Computed values

| Compound | Symmetry | System | Method | Remark | Result |
|---|---|---|---|---|---|
| empressite (AgTe) | - | - | r2SCAN+rVV10 | - | heat of formation -0.1 eV per atom |
| NdAu2In4 | Pnma | - | r2SCAN meta-GGA | - | hyperbolic bandwidth 0.00 eV; interband ε$_2$ averaged over 800–2500 nm 44 |
| SnZrSSe3 | P21/m | - | MVS | - | hole effective mass m$_h$* harmonically averaged over directions 0.821 m0 |
| Ta$_2$RuAl$_3$ | P6$_3$/mmc, No. 194 | - | HSE06 hybrid DFT | - | calculated energy band gap 0.0 eV |
| NbZn15 | P-6m2 | - | r2SCAN meta-GGA | - | color coordinate L* 86; a* 0.00; colour coordinate b* -3; C* value in CIELAB color space 3 |
| Sb$_4$Te$_3$Se$_3$ | Cm, No. 8 | - | r2SCAN+rVV10 | without LO-TO splitting | highest Γ-point phonon frequency 190 cm-1 |
| Ti5RhIr6 | Immm | - | r2SCAN meta-GGA | - | Fermi-level DOS projected onto Ti 3d orbitals (per eV per Ti atom) 0.48; Fermi-level DOS projected onto Rh 4d orbitals (per eV per Rh atom) 0.73; Fermi-level DOS projected onto Ir 5d orbitals (per eV per Ir atom) 0.27 |
| Cd$_4$ZnTe$_5$ | R3m, No. 160 | $\mathrm{H_{i}}$ defect, under the most favorable growth conditions for the defect | r2SCAN+rVV10 with HSE06 band edges | - | formation energy in the +1 charge state with the Fermi level at the valence band maximum 1.14 eV; formation energy in the 0 charge state with the Fermi level at the valence band maximum 2.41 eV; formation energy in the -1 charge state with the Fermi level at the valence band maximum 2.93 eV |
| Y$_3$Ag$_4$Ge$_4$ | Immm, No. 71 | - | r2SCAN meta-GGA | - | λ$_e$-ph 0.24; Σλ_ν/λ for the three lowest phonon branches (ν = 1–3) 25 %; superconducting T$_c$ 0.00 K; T$_c$ (anisotropic) 0.00 K; γ (with electron-phonon mass enhancement) 6.5 mJ/(K² mol of formula units); density of states at the Fermi level for both spins 0.20 per eV per atom |
| Cs$_3$Re$_3$S$_4$I$_4$ | Fm$\bar{3}$m, No. 225 | - | r2SCAN+rVV10 | - | E$_{hull}$ 0.0 meV per atom; cohesive energy 4.32 eV per atom; mass density 5.37 g cm⁻³; energy of formation including the spin-orbit interaction -1.115 eV per atom |
| CoPdGe$_4$ | R$\bar{3}$m, No. 166 | - | r2SCAN meta-GGA | - | N(E$_F$) 0.31 per eV per atom |
| Nb2Ru5B2Sb | P4/mbm | - | r2SCAN meta-GGA | - | interband ε$_2$ averaged over 800–2500 nm 18 |